DFT results

- C5HF4N (Pnma): r2SCAN+rVV10 shifted to the HSE06 gap direct absorption edge (α = 1 μm⁻¹) 4.99 eV, calculated blueshift of the absorption onset from the bandgap 0.10 eV, direct absorption edge (α = 10 μm⁻¹) 5.05 eV, α_dir(589 nm) 0.00 per μm, photovoltaic efficiency limit of a 0.5 μm film from direct optical transitions 0.0 %
- Yb5Au3 (I4/mcm): DFT (r2SCAN) product of resistivity and electron mean free path along the least favourable axis 30.8 ×10⁻¹⁶ Ω m²
- SbO (P-3m1): rVV10 density of states within about 0.4 eV of the Fermi energy 0.191 states/eV per atom
- Mn3O2F4 (C2): r2SCAN+U calculated electronic band gap 0.25 eV
- MgZn4 (Cmcm): DFT (r2SCAN) elastic stiffness constant C11 145 GPa, elastic stiffness constant C12 41.1 GPa, elastic stiffness constant C13 44.3 GPa, elastic stiffness constant C22 154 GPa, elastic stiffness constant C23 51.9 GPa, elastic stiffness constant C33 86.9 GPa
- lithium arsenide (P6_3/mmc): r2SCAN shifted to the HSE06 gap n(0) 2.60, ε∞ 6.75, optical constant n at 589 nm 2.93, long-wavelength Δn 0.038, birefringence at 589 nm 0.088, direct absorption edge (α = 1 μm⁻¹) 2.60 eV; vs experiment: refractive index 2.28 (at 589 nm)
- monolayer MoSSe stacked on monolayer WSe2: r2SCAN+rVV10 with HSE06 band edges conduction band offset ΔEc (positive if lower in WSe2) -0.122 eV
- CNAS (Ca3Al3NbSi2O14): G0W0 with spin-orbit coupling calculated electronic band gap 6.77 eV